Calculated properties

Task: estimate the PBE+D3 result for Heusler Pd2ZrSn.
Answer: conventional cell volume (16 atoms) 281.8 Å³

Q: What does vdW-DF3-opt2 give for BiSbTe2I2 (Pm)?
A: The conventional cell volume (Z = 1) is 221.9 Å³ and the volume per atom is 36.99 Å³.